DFT results

CuPO$_{4}$ (#15) was studied in r²SCAN, where its valence-band hole effective mass at an angle of 7° to a equals 2.5 m_0, its effective mass of holes in the b direction equals 3.5 m_0 and its valence-band hole effective mass at an angle of 7° to the reciprocal axis c* equals 8.2 m_0. Cs$_{2}$GeI$_{2}$Br$_{2}$ (#139) was studied in r²SCAN+rVV10, where its m* of holes parallel to the (001) plane equals 0.15 m_0. NaFeMo$_{2}$O$_{8}$ (#15) was studied in r²SCAN+U, where its valence-band hole effective mass at an angle of 6° to a equals 9.2 m_0 and its effective mass of holes in the b direction equals 10 m_0. Within r²SCAN+rVV10, C$_{13}$H$_{10}$ClNO (#2) is found to have a valence-band hole effective mass at an angle of 9° to the reciprocal axis c* of 4.6 m_0, a valence-band hole effective mass at an angle of 4° to a of 11 m_0 and a hole effective mass m$_{h}$* at 8° from [010] of 16 m_0.